Calculated properties

Q: What does HSEsol give for ReTiB₂ (space group Amm2, no. 38)?
A: The mean atomic volume is 9.7 A^3/atom.

Task: estimate the r2SCAN result for Li₈Sr₃Ca₃Si₄N₁₂ (space group P2, no. 3).
Answer: mean atomic volume 11.7 A^3/atom

Q: What does r2SCAN give for ordered Cd₀.₈Zn₀.₂S (space group Cmc2₁, no. 36)?
A: The mean atomic volume is 24.1 A^3/atom.

Q: What does r2SCAN give for Y₂NbVO₈ (space group I4̄m2, no. 119) ((110)-plane biaxial strain: +1%)?
A: The mean atomic volume is 14.1 A^3/atom.

Task: estimate the r²SCAN+rVV10 result for Cs₂Li₂SiTe₄ (space group P1̄, no. 2).
Answer: mean atomic volume 35.9 A^3/atom

Q: What does r2SCAN give for Sc₅Ni₂Bi (space group I4/mcm, no. 140)?
A: The mean atomic volume is 20.7 A^3/atom.

Task: estimate the r²SCAN+rVV10 result for NaAgRuBr₆ (space group P3̄1c, no. 163).
Answer: mean atomic volume 26.6 A^3/atom

Q: What does r²SCAN+D3(BJ) give for Hf₅Zn (space group P4/mmm, no. 123)?
A: The mean atomic volume is 20.7 A^3/atom.